r²SCAN predicts that Y5Ir4Ag (P4/mmm) has a reflection dip wavelength λ_dip of 400 nm and a reflectance R(λ_dip) of 32 %.

r²SCAN predicts that HgCd5O6 (mercury cadmium oxide) (C2/m) has a PDOS(EF) of mercury 5d orbitals per eV per atom of Hg of 0.045, a PDOS(EF) of cadmium 4d orbitals per eV per atom of Cd of 0.009 and a PDOS(EF) of oxygen 2p orbitals per eV per atom of O of 0.075.

MS-B86bl predicts that OPo2Rb6 (P-3m1) (remark: doubtful) has a directionally averaged hole effective mass (harmonic mean) of 1.582 m_e.

r²SCAN gives the V-Fe-Pd compound VFePd6 (P4/mmm) a free-carrier plasma energy without interband screening of 3.52 eV, a minimum principal-axis bare plasma energy ħω_p,min of 2.17 eV, a lowest-energy plasmon of 8.24 eV, a −ε1/ε2 at 633 nm of 0.31, a solar absorptance of an opaque sample of 33 % and a luminous transmittance T_lum for a 10 nm thin film of 14 %.

r²SCAN predicts that GdAl3C3 (P63/mmc) has an average Bader volume of Gd of 14.9 Å^3, an average Bader volume of Al of 4.5 Å^3 and an average Bader volume of C of 20.1 Å^3.

PBEsol+SOC gives hexagonal Co3N (antiferromagnetic order between adjacent (0001) planes) a DOS within ~0.2 eV of EF of 1.421 states/eV per atom, a largest atomic spin magnetic moment of 0.873 Bohr magnetons and a largest single-atom μ_orb (magnitude) of 0.038 Bohr magnetons.

HSE06 predicts that the neutral point defect Vac(Ni) in CrNiGe (chromium nickel germanide) (Cmcm) (24-atom supercell, referenced to the pure elements) (remark: doubtful: it includes the strain energy of another functional's geometry) has a defect formation energy of 0.72 eV.

r²SCAN + SOC predicts that holes in N2O6Zn (R-3) (remark: The holes are so heavy that they may hop rather than move in bands, which the calculation assumes) has a thermopower at 900 K for a doping level of 1e+18 cm⁻³ of 837 μV/K, a thermopower at 900 K for a doping level of 1e+19 cm⁻³ of 639 μV/K, a thermopower at 900 K for a doping level of 1e+20 cm⁻³ of 440 μV/K and a thermopower at 900 K for a doping level of 1e+21 cm⁻³ of 240 μV/K.

r²SCAN+rVV10 gives a-Zr0.57Ta0.27Si0.1Nb0.06O2.165 (remark: a learned potential made the glass) a high-frequency dielectric constant of 4.30 and a static permittivity εs of 20.0.

r²SCAN+U gives Mg2FeNb2O8 (magnesium iron niobium oxide) (C2/c) a hole effective mass along b of 18 m_e and a m*h,∥c of 20 m_e.

HSE06 gives the (Ga(Hf)–Ti(Hf)) defect complex in HfZrO4 (hafnium zirconium oxide) (Pc) (modeled as an ordered alloy) (remark: the host may rearrange around Ga_Hf–Ti_Hf(+2); shallow levels aren't counted) a q_max (most positive stable charge) of 2 e.

r²SCAN with HSE06 band edges gives the point defect Sn(In) in Sc3InS6 (scandium indium sulfide) (R3) (Δμ at the growth limit of lowest defect ΔHf) a formation energy (EF = Eg/2) of 0.07 eV.

r²SCAN+rVV10 predicts that Tl4Pu3ZrS8 (thallium plutonium zirconium sulfide) (R-3m) has an electric field gradient Vzz at Zr of -0.71 ×10²¹ V/m², an electric field gradient asymmetry η at the zirconium nucleus of 0.00, a Zr quadrupolar coupling constant CQ (absolute value) of 3.03 MHz and a max. NQR freq. (Zr) of 0.910 MHz.

GGA-PBEsol predicts that the Rh-Pt-Al compound RhPtAl2 (Pmmm) has a lowest optical phonon frequency at Γ (imaginary shown as negative) of 96.28 cm^-1.

r²SCAN gives Sr2MgCl6 (C2/m) an absorption edge at α = 10 μm⁻¹ of 6.462 eV, a reflectance at 589 nm of 8.107 %, a refractive index at 589 nm of 1.796, an extinction coefficient k at 589 nm of 0.000, a refractive index at 193 nm of 2.301 and an extinction coefficient k at 193 nm of 0.137.

r²SCAN gives the V-Mo compound V6Mo (R-3) (biaxial ε∥ = -3%, (0001) plane) (remark: doubtful: two programs disagree under PBEsol) a mean in-plane normal stress in the tension-positive convention of -3.834 GPa.

r²SCAN+rVV10 with HSE06 band edges predicts that the point defect W(Ta) in Ag3TaS4 (silver tantalum sulfide) (P-43m) has a number of unpaired electrons in the +1 charge state of 0.00, a number of unpaired electrons in the 0 charge state of 1 and a number of unpaired electrons in the -1 charge state of 2.

HSE06 gives Nb on Si's site in amorphous Si3N4 (remark: this method failed its lab check in oxides; a learned potential made the glass) a σ of ε(+1/0) − E_VBM over sites of 0.28 eV, a σ of ε(0/-1) − E_VBM over sites of 0.35 eV and a σ of ε(+1/-1) − E_VBM over sites of 0.15 eV.

r²SCAN predicts that the Mn-Rh-Pt compound MnRh2Pt (P4/mmm) has a CIELAB lightness L* of 86, an a* coordinate in CIELAB color space of 1, a b* value of 4 and a C*ab of 4.

r²SCAN gives the (101) surface plane of Y-Fe-Ga compound Y2FeGa8 (P4/mmm) (terminated by Ga over Ga and Y and, on the other side, terminated by Ga over Y) a γ_avg of 1.25 J/m2 and a mean tensile surface stress averaged over in-plane directions of 1.5 N/m.

Experimentally, CoF3 (phase not stated) has a density of 3.88 g/cm³ (hexagonal crystals). HSE06 predicts that CoF3 (cobalt fluoride) (C2/c) has a calculated smallest direct gap of 4.13 eV, a density ρ of 3.72 g/cc and a ΔE vs. competing phases of -165 meV/atom.

r²SCAN and HSE06 predicts that EuAl3(BO3)4 (C2) has a static dielectric constant κ of 11.1.

r²SCAN predicts that NiSi (nickel silicide) (Pmmn) (at 300 kelvin) has a median phonon MFP for thermal transport of 24 nm, a thermal-conductivity-weighted median phonon group velocity of 3.8 km/s and a median lifetime of heat-carrying phonons of 5.8 ps.

r²SCAN+rVV10 predicts that the (001) surface of MgB2C2 (Pnnm) has a semilocal ionisation potential IP = E_vac − EV of 4.63 eV and a depth of the conduction band minimum below the vacuum level in semilocal DFT of 3.12 eV.

r²SCAN+rVV10 gives As2GePbPd4 (Imm2) (face: (1 0 0)) a γ_(100) for the most stable termination of 0.98 J/m2 and a WF of the (100) termination with the lowest surface energy of 4.18 eV.

r²SCAN gives GeHfK2O5 (P4/nmm) a calculated smallest direct gap of 4.27 eV.

LDA predicts that C substituting for S (site 4 of 5) in ZnS (Cm) (1 in 20) (remark: doubtful: the moment doesn't fit the electron count, so bands are partly filled on this k-mesh) has a net magnetic moment of the simulation cell (spin only) of 1.766 Bohr magnetons and a largest atomic spin magnetic moment of 0.877 Bohr magnetons.

r²SCAN gives Pd4Pt2In (C2/m) an interband contribution to ε2 at 0.5 eV of 142, an interband contribution to ε2 at 0.75 eV of 112, an interband contribution to ε2 at 1 eV of 67, an interband contribution to ε2 at 1.25 eV of 43, an interband contribution to ε2 at 1.5 eV of 31 and an interband contribution to ε2 at 2 eV of 19.

r²SCAN + SOC gives Mg2SSe (P-4m2) a spin-orbit splitting energy Δ0 of the valence band of 0.27 eV, a valence-band spin splitting Δv of 0.00 meV and a spin splitting of the conduction band of 0.00 meV.

r²SCAN+rVV10 gives CeAg2HgCl8 (cerium silver mercury chloride) (P2/m) a hull distance of 26 meV/atom, a cohesive energy per atom of 3.20 eV per atom, a density ρ of 4.47 g/cc and a heat of formation with spin-orbit effects included of -1.371 eV per atom.

r²SCAN predicts that OPSmZn (R-3m) has an E_f of -2.06 eV per atom.

HSE06 predicts that AgAsGa2Te2 (I-4m2) has a highest zone-center phonon frequency of the computed cell of 252.4 cm^-1.